First-principles data

| compound | symmetry | theory | V/N [Å3/atom] |
|---|---|---|---|
| Ba-Ag-Sn compound BaAgSn6 | P4/mmm, no. 123 | SOGGA | 29 |
| Mn-Pt-Au compound MnPtAu2 | P4/mmm, no. 123 | r²SCAN | 16 |
| Re3S4Te2 | P3m1, no. 156 | r2SCAN+D3(BJ) | 21 |
| B7NP3As3 | R3m, no. 160 | GFN1-xTB (tight binding) | 12 |